First-principles data

PtBi2 in Pnnm by r2SCAN+rVV10 => conventional cell volume (6 atoms) 158.8 Å³, volume per atom 26.46 Å³
MgLuScIn in No. 216 by rev-vdW-DF2 => conventional cell volume (Z = 4) 374.2 Å³
CrSe in No. 194 by PET-OMat-S (machine-learned potential) => conventional cell volume 78.26 Å³, number of formula units Z 2
Nb2MoRh in No. 123 by r2SCAN => conventional cell volume 65.28 Å³, number of formula units Z 1
Na5H3F2 in No. 12 by PBEsol => conventional cell volume (20 atoms) 262.4 Å³
Nb3Mo3Al2 in No. 155 by mBEEF => conventional cell volume (hexagonal axes, Z = 3) 381.6 Å³, volume per atom 15.90 Å³
AlGeTe3 in No. 162 by rVV10 => conventional cell volume 308.1 Å³, number of atoms in the cell 10
HfTiCu in No. 129 by vdW-DF2 => conventional cell volume (Z = 2) 108.3 Å³